Calculated properties

Calculations on calcite calcium carbonate [R-3c] with MACE-MPA-0 (machine-learned potential) yield a volume of the unit cell (hexagonal axes, Z = 6) of 378.5 Å³ and a volume per atom of 12.62 Å³. With r2SCAN, we obtain for AgInSeTe [R3m] a cell volume (hexagonal axes, 12 atoms) of 375.7 Å³ and a volume per atom of 31.31 Å³. Calculations on Ca2BiNbO6 [C2/m] with r2SCAN yield a unit cell volume (Z = 2) of 279.2 Å³. With r2SCAN, we obtain for TiAlBrCl5 [P1] a volume of the unit cell (8 atoms) of 178.4 Å³.